r2SCAN+SOC run on Ni5PtRh6 in Cmmm finished: spin magnetisation = 0.76 T
r2SCAN+SOC run on TiCrIrAl in F-43m finished: spin magnetisation = 0.41 T
r2SCAN+SOC run on Cr4CuInS8 in R3m finished: spin magnetisation = 0.54 T
r2SCAN+SOC run on Co9Si2Y in I41/amd finished: spin magnetisation = 1.01 T
r2SCAN+SOC run on Co9NbV2 in P4/mmm finished: spin magnetisation = 0.48 T
r2SCAN+SOC run on CoFeIrV in Pmmm finished: spin magnetisation = 0.64 T
r2SCAN+SOC run on Co2MnNa2O6 in C2/m finished: spin magnetisation = 0.31 T
r2SCAN+SOC run on GeNi5 in Cmmm finished: spin magnetisation = 0.38 T
r2SCAN+SOC run on B15CaGd2K7O30 in R32 finished: spin magnetisation = 0.21 T
r2SCAN+SOC run on AlCo8Nb3 in R3m finished: spin magnetisation = 0.98 T
r2SCAN+SOC run on Cl4CuRb2 in Cmce finished: spin magnetisation = 0.06 T
r2SCAN+SOC run on C2CaO6V in R-3 finished: spin magnetisation = 0.32 T
r2SCAN+SOC run on CoFe3Ti4 in Pmmm finished: spin magnetisation = 0.13 T
r2SCAN+SOC run on Sc2Co2Sn in Cmmm finished: spin magnetisation = 0.25 T
r2SCAN+SOC run on InMn3Pt12 in P4/mmm finished: spin magnetisation = 0.67 T